According to DFT (LDA), ordered Sn0.5Ge0.5S2 [P3m1] has a conventional cell volume of 121.7 Å³ and a number of atoms in the cell of 6.

According to DFT-PBEsol, D019 WIr3 [P63/mmc] has a conventional cell volume of 114.4 Å³ and a number of formula units Z of 2.

At the GFN1-xTB (tight binding) level, Ag7Cu [C2/m] shows a conventional cell volume of 293.1 Å³, a number of atoms in the cell of 16 and a volume per atom of 18.32 Å³.

At the DFT-r2SCAN level, KAg2AuS2 [C2/c] shows a conventional cell volume (24 atoms) of 648.3 Å³ and a volume per atom of 27.01 Å³.

At the PET-OMat-S+D3(BJ) (machine-learned potential) level, KNa2CuO2 [I4mm] shows a conventional cell volume of 199.0 Å³ and a number of formula units Z of 2.

At the DFT-r2SCAN level, lead bromide [P42/mnm] shows a conventional cell volume of 231.6 Å³, a number of formula units Z of 2 and a volume per atom of 38.59 Å³.

At the HSE06+D3 level, C16H11BrO [P21/c] shows a conventional cell volume (Z = 4) of 1230 Å³.

According to SG4, La3LuS4TeSe [P1] has a conventional cell volume (10 atoms) of 313.5 Å³.

At the DFT-r2SCAN level, PdCu [R-3m] shows a conventional cell volume (hexagonal axes, 12 atoms) of 160.3 Å³ and a volume per atom of 13.36 Å³.

At the PET-OMat-S (machine-learned potential) level, ordered In0.25Al0.5Ga0.25P0.75Sb0.25 [Pm] shows a conventional cell volume of 194.8 Å³ and a number of atoms in the cell of 8.

At the r²SCAN+rVV10 level, C16H20Cl2CuN4O10 [P-1] shows a conventional cell volume (Z = 1) of 492.9 Å³ and a volume per atom of 9.300 Å³.

At the PET-MAD-S 1.6+D3(BJ) (machine-learned potential) level, GaSbSe2Te [R3m] shows a conventional cell volume (hexagonal axes) of 383.9 Å³ and a number of formula units Z of 3.

At the r²SCAN+rVV10 level, RbBiS2 [P21/c] shows a conventional cell volume (16 atoms) of 501.0 Å³.

According to PET-MAD-S 1.6 (machine-learned potential), InGa2P3 [Cmc21] has a conventional cell volume (24 atoms) of 526.8 Å³ and a volume per atom of 21.95 Å³.

According to r²SCAN+rVV10, C4H7NO2S [P212121] has a conventional cell volume (60 atoms) of 531.0 Å³.

According to PET-MAD-S 1.6 (machine-learned potential), CuTePSe [R3m] has a conventional cell volume (hexagonal axes) of 292.1 Å³ and a number of formula units Z of 3.

At the PBEsol+D3(BJ) level, CuTlS2 [P-4m2] shows a conventional cell volume (Z = 1) of 84.55 Å³ and a volume per atom of 21.14 Å³.

According to DFT-r2SCAN, ordered PaAs0.5P0.5 [R-3m] has a conventional cell volume (hexagonal axes, 12 atoms) of 277.4 Å³.

According to DFT-PBEsol, vacancy-ordered double perovskite cesium hexachlorotitanate (remark: doubtful) has a conventional cell volume (36 atoms) of 1062 Å³.

At the SevenNet-l3i5 (machine-learned potential) level, CoAuSn8 [C222] shows a conventional cell volume (20 atoms) of 490.6 Å³.

At the GFN1-xTB (tight binding) level, SnPbSi6 [P-42m] shows a conventional cell volume of 201.5 Å³, a number of atoms in the cell of 8 and a volume per atom of 25.19 Å³.

At the DFT-PBE level, vanadium-gallium [Fm-3m] shows a conventional cell volume of 222.6 Å³ and a number of formula units Z of 4.

At the rev-vdW-DF2 level, Hf3S5Te [P3m1] shows a conventional cell volume of 208.2 Å³ and a number of atoms in the cell of 9.

At the SevenNet-l3i5 (machine-learned potential) level, lanthanum tantalate [P-4m2] shows a conventional cell volume of 76.65 Å³ and a number of atoms in the cell of 6.

At the r²SCAN+rVV10 level, TlCuSe [P4/nmm] shows a conventional cell volume of 133.9 Å³, a number of atoms in the cell of 6 and a volume per atom of 22.32 Å³.

At the DFT-HSE06 level, MgGa4N4 [R-3m] shows a conventional cell volume (hexagonal axes) of 312.7 Å³ and a number of atoms in the cell of 27.

At the DFT-r2SCAN level, TiAgGa2 [P4/mmm] shows a conventional cell volume of 63.55 Å³, a number of atoms in the cell of 4 and a volume per atom of 15.89 Å³.

According to DFT-r2SCAN, SrPd2GaSn [P4/nmm] has a conventional cell volume of 217.9 Å³ and a number of atoms in the cell of 10.

According to DFT-r2SCAN, ZrNb7 [Im-3m] has a conventional cell volume of 296.6 Å³, a number of formula units Z of 2 and a volume per atom of 18.54 Å³.

According to r²SCAN+rVV10, ordered PtS0.2Se0.8Te [P3m1] has a conventional cell volume of 335.7 Å³ and a number of atoms in the cell of 15.

At the DFT-r2SCAN level, aluminum tantalate [Cmc21] shows a conventional cell volume of 284.7 Å³ and a number of atoms in the cell of 24.

According to r²SCAN+rVV10, lithium gallium selenide [Pna21] has a conventional cell volume (16 atoms) of 369.0 Å³ and a volume per atom of 23.06 Å³.